First-principles data

Ge4Se3S (P-1) by DFT (r2SCAN) -> Frohlich mass (hole) 1.2 m0, electron Fröhlich mass 0.45 m0
CdGeN2 (Pna21) by DFT (r2SCAN) -> Frohlich mass (hole) 2.1 m0, electron Fröhlich mass 0.15 m0
Ca₃AsN (Pnma) by DFT (r2SCAN) -> Frohlich mass (hole) 0.47 m0, electron Fröhlich mass 0.42 m0
chalcopyrite copper aluminum diselenide by DFT (r2SCAN) -> Frohlich mass (hole) 0.76 m0, electron Fröhlich mass 0.16 m0
Cu₂AlBSe₄ (I4̄) by DFT (r2SCAN) -> Frohlich mass (hole) 0.74 m0, electron Fröhlich mass 0.16 m0